Within DFT (r2SCAN), tetragonal Ga2GeHf (I4/mmm) is found to have an imaginary part of the interband dielectric function at 3 eV of 24 and an imaginary part of the interband dielectric function at 5 eV of 9.4. Within DFT (r2SCAN), orthorhombic Cu4Mg3P4 (Immm) is found to have an imaginary part of the interband dielectric function at 0.5 eV of 14, an imaginary part of the interband dielectric function at 0.75 eV of 7.5, an imaginary part of the interband dielectric function at 1 eV of 7.4, an imaginary part of the interband dielectric function at 1.25 eV of 7.5, an imaginary part of the interband dielectric function at 1.5 eV of 5.5 and an imaginary part of the interband dielectric function at 2 eV of 7.2. monoclinic CuPdSe4 (C2/m) was studied in DFT (r2SCAN), where its imaginary part of the interband dielectric function at 3 eV equals 7.6 and its imaginary part of the interband dielectric function at 5 eV equals 2.8. orthorhombic MoNb3Ru2 (Cmmm) was studied in DFT (r2SCAN), where its imaginary part of the interband dielectric function at 3 eV equals 27 and its imaginary part of the interband dielectric function at 5 eV equals 20. Within DFT (r2SCAN), Ti5TaC3 (C2/m) is found to have an imaginary part of the interband dielectric function at 0.5 eV of 23, an imaginary part of the interband dielectric function at 0.75 eV of 21, an imaginary part of the interband dielectric function at 1 eV of 22, an imaginary part of the interband dielectric function at 1.25 eV of 21, an imaginary part of the interband dielectric function at 1.5 eV of 18 and an imaginary part of the interband dielectric function at 2 eV of 15. trigonal Au2PtSb6 (P-31m) was studied in r²SCAN+rVV10, where its imaginary part of the interband dielectric function at 0.5 eV equals 107, its imaginary part of the interband dielectric function at 0.75 eV equals 69, its imaginary part of the interband dielectric function at 1 eV equals 53, its imaginary part of the interband dielectric function at 1.25 eV equals 40, its imaginary part of the interband dielectric function at 1.5 eV equals 33 and its imaginary part of the interband dielectric function at 2 eV equals 32. orthorhombic AgAl2CaCu2 (Cmmm) was studied in DFT (r2SCAN), where its imaginary part of the interband dielectric function at 3 eV equals 8.7 and its imaginary part of the interband dielectric function at 5 eV equals 6.1. Th2U2N7 (Fd-3m) was studied in DFT (r2SCAN), where its imaginary part of the interband dielectric function at 3 eV equals 7.9 and its imaginary part of the interband dielectric function at 5 eV equals 8.3. tetragonal Al4Fe3 (I4/mmm) was studied in DFT (r2SCAN), where its imaginary part of the interband dielectric function at 0.5 eV equals 18, its imaginary part of the interband dielectric function at 0.75 eV equals 18, its imaginary part of the interband dielectric function at 1 eV equals 18, its imaginary part of the interband dielectric function at 1.25 eV equals 18, its imaginary part of the interband dielectric function at 1.5 eV equals 19 and its imaginary part of the interband dielectric function at 2 eV equals 20. Within DFT (r2SCAN), tetragonal Au3In4SnSr2 (P-4m2) is found to have an imaginary part of the interband dielectric function at 0.5 eV of 71, an imaginary part of the interband dielectric function at 0.75 eV of 52, an imaginary part of the interband dielectric function at 1 eV of 28, an imaginary part of the interband dielectric function at 1.25 eV of 18, an imaginary part of the interband dielectric function at 1.5 eV of 21 and an imaginary part of the interband dielectric function at 2 eV of 14. rhombohedral Au6RhZn12 (R-3m) was studied in DFT (r2SCAN), where its imaginary part of the interband dielectric function at 0.5 eV equals 67, its imaginary part of the interband dielectric function at 0.75 eV equals 73, its imaginary part of the interband dielectric function at 1 eV equals 47, its imaginary part of the interband dielectric function at 1.25 eV equals 40, its imaginary part of the interband dielectric function at 1.5 eV equals 35 and its imaginary part of the interband dielectric function at 2 eV equals 29. orthorhombic AlPt5 (Cmmm) was studied in DFT (r2SCAN), where its imaginary part of the interband dielectric function at 3 eV equals 14 and its imaginary part of the interband dielectric function at 5 eV equals 5.1. CaScAuSn (F-43m) was studied in DFT (r2SCAN), where its imaginary part of the interband dielectric function at 3 eV equals 14 and its imaginary part of the interband dielectric function at 5 eV equals 6.2. Within DFT (r2SCAN), orthorhombic AsCTa3 (Cmcm) is found to have an imaginary part of the interband dielectric function at 0.5 eV of 67, an imaginary part of the interband dielectric function at 0.75 eV of 41, an imaginary part of the interband dielectric function at 1 eV of 42, an imaginary part of the interband dielectric function at 1.25 eV of 42, an imaginary part of the interband dielectric function at 1.5 eV of 27 and an imaginary part of the interband dielectric function at 2 eV of 16. tetragonal Ga2HfPd (P4/mmm) was studied in DFT (r2SCAN), where its imaginary part of the interband dielectric function at 3 eV equals 15 and its imaginary part of the interband dielectric function at 5 eV equals 9.9. Within DFT (r2SCAN), hexagonal InNb4S8 (P6_3/mmc) is found to have an imaginary part of the interband dielectric function at 3 eV of 11 and an imaginary part of the interband dielectric function at 5 eV of 12.